CuBiTeSe (space group Pmc2_1) by PET-OMat-S (machine-learned potential) -> cell volume V 229.3 Å³, number of formula units Z 2
C10H6Se2 (space group P-1) by rVV10 -> cell volume V (Z = 2) 418.7 Å³
KCO3 (space group P2_12_12) by DFT (r2SCAN) -> cell volume V (Z = 4) 288.8 Å³
RbCaSbBr6 (space group P312) by PBEsol0 -> cell volume V (Z = 1) 345.7 Å³, volume per atom 38.41 Å³
Hf3Te2Se (space group R32) by DFT (r2SCAN) -> cell volume V (hexagonal axes, 18 atoms) 398.2 Å³, volume per atom 22.12 Å³
MgHfZrZn (space group P4mm) by PET-OMat-S (machine-learned potential) -> cell volume V 82.07 Å³, number of formula units Z 1
SrCa2Ag (space group Pnma) by DFT (r2SCAN) -> cell volume V (Z = 4) 588.8 Å³
Li2InGaSe4 (space group I-4) by DFT (r2SCAN) -> cell volume V 397.1 Å³, number of formula units Z 2